Computed values

We ran r2SCAN+rVV10 on CrPS (Pmn21) and found that its DOS effective mass of electrons mde is 1.02 mₑ, its minimum directional electron effective mass is 0.40 mₑ, its m*e along the heaviest axis is 2.24 mₑ, its energy separation to the next conduction band at the CBM is 0.15 eV, its DOS effective mass md* for holes is 0.52 mₑ and its minimum eigenvalue of the hole effective-mass tensor is 0.37 mₑ.
We ran r2SCAN+rVV10 on rhombohedral PbMgF6 (R-3) and found that its DOS effective mass of electrons mde is 0.82 mₑ, its minimum directional electron effective mass is 0.78 mₑ, its m*e along the heaviest axis is 0.88 mₑ, its DOS effective mass md* for holes is 26.10 mₑ, its minimum eigenvalue of the hole effective-mass tensor is 5.98 mₑ and its effective hole mass mh* along the direction of largest mass is 10.72 mₑ.
We ran r2SCAN on monoclinic Ba2ThMn2As4 (C2/m) and found that its DOS effective mass of electrons mde is 0.52 mₑ, its minimum directional electron effective mass is 0.25 mₑ, its m*e along the heaviest axis is 1.88 mₑ, its energy separation to the next conduction band at the CBM is 0.86 eV, its DOS effective mass md* for holes is 2.06 mₑ and its minimum eigenvalue of the hole effective-mass tensor is 0.46 mₑ.
When monoclinic Hg2BeF6 (C2/c) is calculated with r2SCAN+rVV10, the DOS effective mass of electrons mde is 0.40 mₑ, the minimum directional electron effective mass is 0.39 mₑ, the m*e along the heaviest axis is 0.44 mₑ, the energy separation to the next conduction band at the CBM is 2.76 eV, the DOS effective mass md* for holes is 8.17 mₑ and the minimum eigenvalue of the hole effective-mass tensor is 5.34 mₑ.
When orthorhombic Li2Ge4O9 (Pca2_1) is calculated with r2SCAN, the DOS effective mass of electrons mde is 0.43 mₑ, the minimum directional electron effective mass is 0.41 mₑ, the m*e along the heaviest axis is 0.45 mₑ, the energy separation to the next conduction band at the CBM is 0.94 eV, the DOS effective mass md* for holes is 3.81 mₑ and the minimum eigenvalue of the hole effective-mass tensor is 1.82 mₑ.
We ran r2SCAN+rVV10 on cubic Sr3PbSe4 (Pm-3m) and found that its DOS effective mass of electrons mde is 0.72 mₑ, its minimum directional electron effective mass is 0.20 mₑ, its m*e along the heaviest axis is 0.20 mₑ, its energy separation to the next conduction band at the CBM is 0.00 eV, its DOS effective mass md* for holes is 0.19 mₑ and its minimum eigenvalue of the hole effective-mass tensor is 0.20 mₑ.
When cubic ZrIrBi (F-43m) is calculated with r2SCAN+rVV10, the DOS effective mass of electrons mde is 0.11 mₑ, the minimum directional electron effective mass is 0.12 mₑ, the m*e along the heaviest axis is 0.12 mₑ, the energy separation to the next conduction band at the CBM is 2.50 eV, the DOS effective mass md* for holes is 1.77 mₑ and the minimum eigenvalue of the hole effective-mass tensor is 0.55 mₑ.
We ran r2SCAN+rVV10 on KSbS2 (C2/c) and found that its DOS effective mass of electrons mde is 1.44 mₑ, its minimum directional electron effective mass is 0.41 mₑ, its m*e along the heaviest axis is 4.87 mₑ, its energy separation to the next conduction band at the CBM is 0.10 eV, its DOS effective mass md* for holes is 0.89 mₑ and its minimum eigenvalue of the hole effective-mass tensor is 0.57 mₑ.
When tetragonal BiSbOS2 (P4/nmm) is calculated with r2SCAN+rVV10, the DOS effective mass of electrons mde is 1.31 mₑ, the minimum directional electron effective mass is 0.12 mₑ, the m*e along the heaviest axis is 9.62 mₑ, the energy separation to the next conduction band at the CBM is 0.13 eV, the DOS effective mass md* for holes is 0.53 mₑ and the minimum eigenvalue of the hole effective-mass tensor is 0.04 mₑ.
When RbICl2 (Pa-3) is calculated with r2SCAN+rVV10, the DOS effective mass of electrons mde is 12.76 mₑ, the minimum directional electron effective mass is 4.78 mₑ, the m*e along the heaviest axis is 4.78 mₑ, the energy separation to the next conduction band at the CBM is 0.00 eV, the DOS effective mass md* for holes is 12.04 mₑ and the minimum eigenvalue of the hole effective-mass tensor is 3.98 mₑ.
When GaGeTe (P-3m1) is calculated with r2SCAN+rVV10, the DOS effective mass of electrons mde is 0.14 mₑ, the minimum directional electron effective mass is 0.07 mₑ, the m*e along the heaviest axis is 0.63 mₑ, the energy separation to the next conduction band at the CBM is 0.62 eV, the DOS effective mass md* for holes is 1.12 mₑ and the minimum eigenvalue of the hole effective-mass tensor is 0.15 mₑ.
When hexagonal Sr2CuZn2P3 (P6_3/mmc) is calculated with r2SCAN, the DOS effective mass of electrons mde is 1.208 mₑ, the minimum directional electron effective mass is 0.40 mₑ, the m*e along the heaviest axis is 0.70 mₑ, the energy separation to the next conduction band at the CBM is 0.13 eV, the DOS effective mass md* for holes is 0.857 mₑ and the minimum eigenvalue of the hole effective-mass tensor is 0.262 mₑ.